Calculated properties

r²SCAN+rVV10 gives Ni(IO3)2·4H2O (P21/c) a magnitude of e²qQ/h at the I site of 916 MHz and a highest NQR transition frequency for I of 274 MHz.
GGA-PBEsol predicts that FeCo3Pd2 (P-3m1, no. 164) has a formation enthalpy of 0.1 eV atom⁻¹.
r²SCAN+rVV10 with HSE06 band edges gives the hexagonal Co(0001)/cubic SrF2(111) interface (remark: this method failed a lab check: a barrier's change between two metals on one substrate) an n-type SBH of 2.99 eV and a p-type SBH of 6.09 eV.
r²SCAN gives KLi4TlBi2 (P4/mmm) an electron effective mass in the ab plane of 0.084 m0 and an electron effective mass along c of 1.0 m0.
r²SCAN gives Na3Mn2HfS6 (C2/m, no. 12) a largest magnetic moment from the spin density integrated over an atomic sphere of 4.06 μ_B.
r²SCAN predicts that Zr4CuAl (P4/mcc, no. 124) has a magnitude of e²qQ/h at the Cu site of 8.31 MHz, a highest NQR transition frequency for Cu of 4.16 MHz, a Vzz(Al) of 1.00 ×10²¹ V/m², an asymmetry parameter η of the Al EFG tensor of 0.00, a magnitude of e²qQ/h at the Al site of 3.54 MHz and a highest NQR transition frequency for Al of 1.06 MHz.
v2-sregTM predicts that ZrTaV2GeSi (Pm, no. 6) has a calculated band-gap energy of 0.0 eV.
HSE06+D3 predicts that Ag2SnTe2S (Cmc21, no. 36) has a formation enthalpy of -0.2 eV atom⁻¹.
HSE predicts that carbon at the nitrogen position (C_N) in Al7BN8 (Cm, no. 8) (site 2a at 0.42 0 0.67) has an E(0/1−) - E_VBM of 1.86 eV and an E_CBM - E(0/1−) of 3.20 eV.
r²SCAN predicts that NiIrPt2 (Cmmm) has an avg. Bader charge (Ni) of 0.52 e, an avg. Bader charge (Ir) of -0.01 e and an avg. Bader charge (Pt) of -0.25 e.
r²SCAN+rVV10 predicts that the orthorhombic CaTi2O4(001)/tetragonal Si3Ge(210) [diamond structure (310)] interface (remark: this method failed a lab check: work of separation) has a work of interfacial separation of 1.84 J/m2.
r²SCAN gives a-B0.6Be0.4O1.3 on top of 4H-SiC (remark: a learned potential made the glass) a dielectric layer mass density of 1.856 g cm⁻³ and an ε∞ of the gate dielectric of 2.184.
r²SCAN+SOC gives C7H16N6O3 (P-1, no. 2) a r2SCAN+SOC band gap of 3.21 eV.
r²SCAN gives Ba2TlP2 (Cmc21, no. 36) a formation enthalpy of -0.9 eV atom⁻¹.
r²SCAN gives NaCaCuF6 (P-31c, no. 163) an energy above hull (E_hull) of 33 meV/atom, an E_coh of 4.19 eV atom⁻¹ and a volumetric mass density of 3.31 g cm⁻³.
r²SCAN predicts that NaLiRuF6 (C2/c, no. 15) has an energy above hull (E_hull) of 10 meV/atom, an E_coh of 4.12 eV atom⁻¹ and a volumetric mass density of 3.61 g cm⁻³.